First-principles data

PBEsol+D3(BJ) predicts that BaSrAl4S4Se4 (C222) has a unit cell volume of 689.9 Å³, a number of formula units Z of 2 and a volume per atom of 24.64 Å³.

r2SCAN+rVV10 predicts that LuIn7P8S32 (I-4) has a unit cell volume of 2321 Å³, a number of formula units Z of 2 and a volume per atom of 24.18 Å³.

r2SCAN gives rhombohedral Ba2BiSbO6 a unit cell volume (hexagonal axes) of 471.6 Å³ and a number of atoms in the cell of 30.

RPBE gives Na4GeCS6 (Cm) a unit cell volume (24 atoms) of 635.7 Å³ and a volume per atom of 26.49 Å³.

r2SCAN gives Tl2CdSnO6 (R3) a unit cell volume (hexagonal axes) of 407.7 Å³, a number of atoms in the cell of 30 and a volume per atom of 13.59 Å³.

EAM (force field) gives Ni (nickel) a unit cell volume of 43.61 Å³, a number of atoms in the cell of 4 and a volume per atom of 10.90 Å³.

rev-vdW-DF2 gives 10H-PbI2 (P3m1) a unit cell volume of 636.2 Å³, a number of formula units Z of 5 and a volume per atom of 42.42 Å³.

PBE+D3(BJ) gives In2Sb2Se3Te3 (Cm) a unit cell volume of 567.3 Å³ and a number of atoms in the cell of 20.

HSE06 predicts that Sc4MgZn3Sn4 intermetallic (Imm2) has a unit cell volume of 492.8 Å³ and a number of formula units Z of 2.

PBEsol gives Ti4InSiC2 (P-6m2) a unit cell volume (Z = 1) of 109.0 Å³ and a volume per atom of 13.62 Å³.

SG4 gives calcium yttrium copper sulfide (CaYCuS3) (C2/m) a unit cell volume of 481.9 Å³ and a number of formula units Z of 4.

r2SCAN+U predicts that barium magnesium tungsten fluoride (BaMgWF7) (P21/c) has a unit cell volume (Z = 4) of 553.6 Å³.

rVV10 predicts that HfZr2Se3S3 (P1) has a unit cell volume (9 atoms) of 221.4 Å³.

r2SCAN+D3(BJ) predicts that Ga4Te5Se (Cm) has a unit cell volume of 614.7 Å³ and a number of formula units Z of 2.

r2SCAN gives indium molybdenum fluoride (InMoF6) (R-3) a unit cell volume (hexagonal axes, 24 atoms) of 345.1 Å³ and a volume per atom of 14.38 Å³.

r2SCAN gives Li3Pd4As (I4/mmm) a unit cell volume of 213.9 Å³ and a number of formula units Z of 2.

r2SCAN predicts that Lu2NS (P63/mmc) has a unit cell volume (8 atoms) of 129.9 Å³.

r2SCAN+rVV10 gives C9H15ClN2O3 (P21) a unit cell volume (Z = 2) of 558.0 Å³.

r2SCAN predicts that TiCo5Bi intermetallic (P3) has a unit cell volume (Z = 7) of 689.9 Å³ and a volume per atom of 14.08 Å³.

vdW-DF2 gives TaVMoIr intermetallic (F-43m) a unit cell volume of 262.2 Å³ and a number of formula units Z of 4.

r2SCAN predicts that scandium nickel platinum antimonide (Sc4NiPt3Sb4) (P-43m) has a unit cell volume (12 atoms) of 249.5 Å³ and a volume per atom of 20.79 Å³.

r2SCAN gives AuAsS (Pnma) a unit cell volume (Z = 4) of 273.2 Å³.

CHGNet 0.3.0 (machine-learned potential) predicts that ScGaO3 (R3c) has a unit cell volume (hexagonal axes) of 328.9 Å³ and a number of formula units Z of 6.

PBEsol predicts that lithium barium antimonide (LiBaSb) (P4/nmm) has a unit cell volume (6 atoms) of 179.4 Å³ and a volume per atom of 29.90 Å³.